{"compound": "Ti2ICl5", "space_group": "Amm2", "method": "DFT-HSE06", "computed E_g [eV]": 2.40}